Simulation summary

Ti2Ni2Cd (P4/mbm) by r2SCAN → unit-cell volume (Z = 2) 145.1 Å³
KCa2BiO5 (Immm) by PBEsol → cell volume (18 atoms) 277.0 Å³
Ga4AlInN6 (R3) by SevenNet-0 (machine-learned potential) → unit-cell volume (hexagonal axes) 438.1 Å³, number of formula units Z 3
TiNi2Si2Bi (P63/mmc) by r2SCAN → volume of the unit cell 190.9 Å³, number of atoms in the cell 12
TaTiW4Mo2 (P-4m2) by PBEsol → unit cell volume 125.6 Å³, number of atoms in the cell 8
FeAs4 (C2/c) by SevenNet-0 (machine-learned potential) → cell volume (40 atoms) 733.0 Å³, volume per atom 18.33 Å³
NaI·2H2O (P-1) by r2SCAN+rVV10 → unit cell volume (Z = 2) 236.6 Å³
Hf2TiSe3Te3 (Cm) by rev-vdW-DF2 → cell volume V 481.4 Å³, number of atoms in the cell 18
V2NbC3 (P-3m1) by MACE-MPA-0 (machine-learned potential) → cell volume V (Z = 1) 58.88 Å³, volume per atom 9.814 Å³
HgF (I4/mmm) by r2SCAN+D4 → unit cell volume 145.2 Å³, number of atoms in the cell 8
CoRuAl (F-43m) by SevenNet-l3i5 (machine-learned potential) → volume of the conventional unit cell 185.4 Å³, number of atoms in the cell 12, volume per atom 15.45 Å³
Co3Be2Ge (P-3m1) by r2SCAN → unit cell volume 57.42 Å³, number of atoms in the cell 6
Cm3Si2S8I (C2/c) by r2SCAN → volume of the unit cell 1315 Å³, number of atoms in the cell 56
CdGe11Se12 (Pmc21) by r2SCAN+rVV10 → unit-cell volume (Z = 2) 1149 Å³, volume per atom 23.93 Å³
ordered Rb0.5Na0.5PbSb0.25As0.75 (Cm) by PET-MAD-S 1.6 (machine-learned potential) → unit cell volume (24 atoms) 791.8 Å³
ordered Cs1.5K1.5Bi (P3m1) by PET-OMAD-S (machine-learned potential) → volume of the conventional unit cell 394.5 Å³, number of atoms in the cell 8
MnReFe4Al6 (C2/m) by PET-OMat-S (machine-learned potential) → volume of the unit cell 302.8 Å³, number of formula units Z 2
Sr3Mg2Al4 (C2/m) by PET-OMat-S (machine-learned potential) → volume of the unit cell 515.3 Å³, number of formula units Z 2
Re2N (P63/mmc) by r2SCAN → volume of the unit cell (Z = 2) 68.46 Å³
MgCdZnO3 (P3m1) by MACE-MPA-0 (machine-learned potential) → volume of the conventional unit cell 82.65 Å³, number of atoms in the cell 6, volume per atom 13.78 Å³
ordered Mg0.5Zn0.5Zr3O (Fm-3m) by vdW-DF-cx → unit cell volume (40 atoms) 700.2 Å³, volume per atom 17.51 Å³
Rb3MoO4 (P21/c) by r2SCAN+U → volume of the unit cell (Z = 4) 668.2 Å³, volume per atom 20.88 Å³
KGeNO (Pca21) by PET-OMat-S (machine-learned potential) → unit-cell volume (16 atoms) 251.9 Å³
Pt2Al3 (P-3m1) by revPBE+D3 → unit-cell volume (Z = 1) 77.65 Å³